Q: What does r²SCAN+rVV10 give for MgBeTe2 [Pmn21] (at 600 K)?
A: The cubic forces at classical thermal displacements percent of harmonic is 27, the four phonon percent of heat carrying phonons scattering is 23 and the tunnelling percent of conductivity is 2.

Task: estimate the r²SCAN+SOC result for holes in SiO2 [I-42d].
Answer: Seebeck coefficient at 600 K (doping 1e+18 per cm³) 848 μV/K, Seebeck coefficient at 600 K (doping 1e+19 per cm³) 649 μV/K, Seebeck coefficient at 600 K (doping 1e+20 per cm³) 452 μV/K and Seebeck coefficient at 600 K (doping 1e+21 per cm³) 261 μV/K

Task: estimate the r²SCAN+U result for Tl3UI7 [P1].
Answer: nearest neighbours (U–I) 3.03 Å and nearest neighbours (Tl–I) 3.33 Å

Task: estimate the r2SCAN meta-GGA result for V2MoCr2 [R-3m].
Answer: field gradient Vzz (V) -0.01 ×10²¹ V/m², field gradient Vzz (Mo) 2.28 ×10²¹ V/m², field gradient's asymmetry (Mo) 0.00, quadrupole coupling size (Mo) 1.21 MHz, highest NQR line (Mo) 0.364 MHz and field gradient Vzz (Cr) 0.41 ×10²¹ V/m²